Simulation summary

With r²SCAN+rVV10, we obtain for Pb3Bi2Te6 (R-3m, #166) an average net Bader charge per Pb atom of 0.75 e, an average net Bader charge per Bi atom of 0.78 e and an average net Bader charge per Te atom of -0.64 e.
With r²SCAN+U, we obtain for Li3CuB3O7 (P-1) an average net Bader charge per Li atom of 0.90 e, an average net Bader charge per Cu atom of 1.24 e, an average net Bader charge per B atom of 2.41 e and an average net Bader charge per O atom of -1.60 e.
With r²SCAN+rVV10, we obtain for BaZrSe2S (P4/mmm, #123) an average net Bader charge per Ba atom of 1.56 e, an average net Bader charge per Zr atom of 2.12 e, an average net Bader charge per Se atom of -1.22 e and an average net Bader charge per S atom of -1.24 e.
With r²SCAN, we obtain for KCuP2S5 (P21/c) an average net Bader charge per K atom of 0.86 e, an average net Bader charge per Cu atom of 0.56 e, an average net Bader charge per P atom of 1.34 e and an average net Bader charge per S atom of -0.82 e.
Calculations on Ni3Pt (Imm2, #44) with r²SCAN yield an average net Bader charge per Ni atom of 0.19 e and an average net Bader charge per Pt atom of -0.57 e.
With r²SCAN, we obtain for Sc2PtAu (Fm-3m) an average net Bader charge per Sc atom of 1.68 e, an average net Bader charge per Pt atom of -1.85 e and an average net Bader charge per Au atom of -1.50 e.
Calculations on CaIn5Ga (P4/mmm, #123) with r²SCAN yield an average net Bader charge per Ca atom of 1.32 e, an average net Bader charge per In atom of -0.21 e and an average net Bader charge per Ga atom of -0.29 e.
With r²SCAN, we obtain for Sc4CoGa (C2/c, #15) an average net Bader charge per Sc atom of 1.23 e, an average net Bader charge per Co atom of -2.44 e and an average net Bader charge per Ga atom of -2.48 e.
With r²SCAN, we obtain for Nb2Te4O13 (P-1, #2) an average net Bader charge per Nb atom of 2.92 e, an average net Bader charge per Te atom of 2.46 e and an average net Bader charge per O atom of -1.21 e.
Calculations on NiIrGa2 (P4/mmm) with r²SCAN yield an average net Bader charge per Ni atom of -0.31 e, an average net Bader charge per Ir atom of -0.93 e and an average net Bader charge per Ga atom of 0.62 e.
With r²SCAN, we obtain for CaOBr2 (Cm, #8) an average net Bader charge per Ca atom of 1.59 e, an average net Bader charge per O atom of -1.08 e and an average net Bader charge per Br atom of -0.26 e.
With r²SCAN+rVV10, we obtain for KSr2SbCl8 (P2/m) an average net Bader charge per K atom of 0.86 e, an average net Bader charge per Sr atom of 1.64 e, an average net Bader charge per Sb atom of 1.74 e and an average net Bader charge per Cl atom of -0.74 e.
Calculations on FeNiRh6 (P4/mmm, #123) with r²SCAN yield an average net Bader charge per Fe atom of 0.78 e, an average net Bader charge per Ni atom of 0.29 e and an average net Bader charge per Rh atom of -0.18 e.
Calculations on ZrSb (P63/mmc, #194) with r²SCAN+rVV10 yield an average net Bader charge per Zr atom of 1.43 e and an average net Bader charge per Sb atom of -1.43 e.
With r²SCAN, we obtain for Hf5PtZn4 (P4/mmm, #123) an average net Bader charge per Hf atom of 1.22 e, an average net Bader charge per Pt atom of -1.94 e and an average net Bader charge per Zn atom of -1.05 e.
With r²SCAN, we obtain for Cu2NiTe4 (Imma) an average net Bader charge per Cu atom of 0.20 e, an average net Bader charge per Ni atom of 0.16 e and an average net Bader charge per Te atom of -0.14 e.